Crystal; Symmetry; Case; Method; Remark; Result; lab value
Hf2Fe2Al; Cmmm; -; DFT (r2SCAN); -; density 9.95 g/cm3; -
Ca3RhIn3Ge2; P-62m; -; DFT (r2SCAN); -; "EFG Vzz (Ca) 0.61 ×10²¹ V/m²; quadrupole asymmetry parameter for calcium 0.96; modulus of the calcium nuclear quadrupole coupling e²Qq/h 0.600 MHz; highest nuclear quadrupole resonance frequency of calcium 0.116 MHz; EFG Vzz (Rh) 4.43 ×10²¹ V/m²; quadrupole asymmetry parameter for rhodium 0.00"; -
ScCo2(10-10) slab; P6_3/mmc, No. 194; slab thickness = 4.1 Å; r²SCAN+rVV10; doubtful; electronic DOS in a window of about ±0.2 eV centered on the Fermi energy 0.570 states/eV per atom; -
Lu3AlO6; Cmc21; at 300 K; DFT (r2SCAN); -; "third-order anharmonic force in classically sampled thermal configurations as a percent of the harmonic force 15; 4ph percentage of the scattering rate of heat-carrying modes 6; Wigner coherence term as a percentage of total κL 7"; -
spinel CoCr2O4; Fd-3m, No. 227; -; r²SCAN+U; -; "upper limit of the phonon spectrum 694 cm^-1; DOS-weighted average phonon frequency ωav 407 cm^-1; θD (from mean phonon frequency) 780 K; largest frequency gap in the phonon band structure 10 cm^-1; E_ZPE 75.6 meV atom⁻¹; specific isochoric heat capacity cv at T = 298 K 0.554 J/(g K)"; -
LaY7O12; I2_12_12_1, No. 24; -; DFT (r2SCAN); -; "max. EO coefficient rij 0.31 pm/V; maximum electro-optic figure of merit n³r 2.29 pm/V; maximum electro-optic figure of merit n³r/ε (ε along the field) 0.17 pm/V"; -
NbSe2; R-3m, No. 166; -; r²SCAN+D3(BJ); -; "density 6.223 g/cm3; average nearest-neighbor distance 2.598 Å; unit-cell edge length a 3.474 Å; unit-cell parameter c 19.21 Å; Se–neighbour distance averaged over the 3 closest atoms 2.598 Å"; NbSe2 (hexagonal, high-temperature form): density = 6.46 g/cm³
Ca2B2O5; P2_1/c, No. 14; holes in the valence band; HSE06 with spin–orbit coupling; -; "maximum PF/τ at 300 K 13 ×10¹⁰ W/(m K² s); maximum PF/τ at 600 K 15 ×10¹⁰ W/(m K² s); maximum PF/τ at 900 K 15 ×10¹⁰ W/(m K² s)"; -
Y20Ge12C; P2/m, No. 10; -; DFT (r2SCAN); -; "EFG Vzz (C) -0.08 ×10²¹ V/m²; quadrupole asymmetry parameter for carbon 0.15"; -
LaUMoO6; P-31c; -; r²SCAN+U; -; "U–O nearest-neighbor distance 2.09 Å; Mo–O nearest-neighbor distance 2.12 Å; La–O nearest-neighbor distance 2.45 Å"; -
Sr2Zn2O2SeS; P3m1, No. 156; zinc-site lithium, crystallographic site 1c: x/a = 2/3, y/b = 1/3, z/c = 0.26; r²SCAN with HSE06 band edges; further charges may be stable; emission bandwidth at 300 K for electron capture by a center of charge 0 0.48 eV; -
SrCdAsI; R-3m, No. 166; -; rVV10; -; lowest optical phonon frequency at Γ (imaginary shown as negative) 26.40 cm^-1; -
K2Li2ThS4; C2/m; -; r²SCAN shifted to the HSE06 gap; -; "photon energy at which the direct absorption coefficient reaches 1 μm⁻¹ 3.80 eV; calculated absorption onset relative to the band gap 0.30 eV; photon energy at which the direct absorption coefficient reaches 10 μm⁻¹ 4.23 eV; α_dir(589 nm) 0.00 per μm; ideal solar cell efficiency η (thickness L = 0.5 μm, direct absorption) 0.4 %"; -
CrAsS4; C2/m, No. 12; C2/m starting geometry (form 1); hybrid DFT (HSE06); -; maximum site-projected spin moment 2.927 μ_B; -
CuBe3AlTe5; P1; temperature: 300; Boltzmann equation in r²SCAN+rVV10; -; "average lattice thermal conductivity at 300 K (r2SCAN+rVV10) 17.8 W/mK; lowest principal lattice thermal conductivity at 300 K from the phonon Boltzmann equation with r2SCAN force constants 17.36 W/mK; r2SCAN Boltzmann-transport lattice thermal conductivity anisotropy (highest/lowest direction) at 300 K 1.06; mean ratio of phonon line width to phonon frequency at 300 K (DFT-BTE, r2SCAN) 1.26 %; wave-like tunneling fraction of the lattice thermal conductivity at 300 K from the Boltzmann transport equation with r2SCAN 0.36 %"; -
AsAl2CNO; R-3m, No. 166; -; MACE-MPA-0+D3(BJ) (machine-learned potential); without LO-TO splitting; top zone-centre optical mode 733 cm^-1; -
MgNi3Ge2; P63/mmc; -; DFT (r2SCAN); -; "interband imaginary permittivity ε″ at 3 eV 10; interband imaginary permittivity ε″ at 5 eV 8.6"; -
FeRh5Ga6; Immm, No. 71; -; DFT (r2SCAN); metallic, and in good metals electrons carry most of the heat; "ratio of bulk modulus to shear modulus 2.39; speed of longitudinal sound waves 5.42 km/s; vt 2.81 km/s; average acoustic velocity 3.14 km/s; θD 395 K; glass limit of κ_lat 1.1 W/mK"; -
Nb3SBr3Cl4; P3m1, No. 156; -; hybrid DFT (HSE06); -; "calculated smallest direct gap 1.62 eV; calculated E_gap with SO coupling 1.62 eV"; -
HfNb2O6; P4_2/mnm, No. 136; -; hybrid DFT (HSE06); -; calculated smallest direct gap 1.17 eV; -
Sr3SnO4; Amm2, No. 38; -; SevenNet-0 (machine-learned potential); -; lowest optical phonon frequency at Γ (imaginary shown as negative) -239.6 cm^-1; -
CdS; P4_2/mnm, No. 136; -; r²SCAN+rVV10; -; "phonon free energy Fph(50 K) 31 meV atom⁻¹; phonon free energy Fph(100 K) 25 meV atom⁻¹; phonon free energy Fph(200 K) 2 meV atom⁻¹; phonon free energy Fph(298 K) -32 meV atom⁻¹; phonon free energy Fph(600 K) -177 meV atom⁻¹; phonon free energy Fph(1000 K) -429 meV atom⁻¹"; -
bytízite (Cu3SbSe3); -; antimony-site tellurium; r²SCAN with HSE06 band edges; further charges may be stable; "(+/-) transition level above the valence band 0.48 eV; (+/-) transition level below the conduction band 0.84 eV"; -
LaYCd2; Fm-3m, No. 225; -; PET-OMat-S (machine-learned potential); -; lowest optical phonon frequency at Γ (imaginary shown as negative) 68.15 cm^-1; -
Bi4(BO3)4(O2); P-1, No. 2; -; DFT (r2SCAN); -; "electron effective mass me* at 8° to [1−1−1] 0.83 m0; electron effective mass me* at 15° to [1−11] 1.6 m0; electron effective mass me* at 25° to [111] 6.7 m0"; -
amorphous As20Ge20Se33Te27; -; -; r²SCAN+rVV10; "a learned potential made the glass; its conductivities tend to be high"; "Cahill-Pohl minimum thermal conductivity at 300 K 0.26 W/mK; κ_min (Cahill-Pohl, high-T limit) 0.26 W/mK; compressional wave velocity 2.26 km/s; transverse acoustic velocity 1.23 km/s"; -
ZrNbGa; P6_3/mmc, No. 194; spin-orbit: if heavy; DFT (r2SCAN); -; "r2SCAN logarithmically averaged phonon energy ħω_log, with the spin-orbit coupling correction if any 18.4 meV; λ⟨ω²⟩ (r2SCAN, with any SOC correction) 135 meV²"; -
rock salt PbSe; Fm-3m, No. 225; -; r²SCAN+rVV10 and r²SCAN; -; "differential Raman cross section per unit volume of the strongest line 0 ×10⁻⁹ per cm per sr; total Raman efficiency S_tot 0 ×10⁻⁹ per cm per sr; average ion-clamped dielectric constant 17.59"; electronic permittivity = 25.2 (298 K)
hexagonal Pt2Si3 (10-10) on cubic PbTiO3 (100); -; -; r²SCAN+rVV10 with HSE06 band edges; this method failed a lab check: a barrier's change between two metals on one substrate; "n-type barrier height 1.02 eV; p-type barrier height 1.69 eV"; -
Ba3AuIn2; C2/c, No. 15; -; DFT (r2SCAN); -; N(EF) 0.64 per eV per atom; -
HfCuGa; P-6m2; -; DFT (r2SCAN); -; "Ga 4p electron count per atom (filled states) 2.7; DOS-weighted average of E − EF over occupied Ga 4p states -2.93 eV"; -
Na3Mn2InS6; P-1, No. 2; -; r²SCAN shifted to the HSE06 gap; -; "calculated absorption onset relative to the band gap 0.14 eV; photon energy at which the direct absorption coefficient reaches 10 μm⁻¹ 2.46 eV; α_dir(589 nm) 1.5 per μm; ideal solar cell efficiency η (thickness L = 0.5 μm, direct absorption) 24.6 %"; -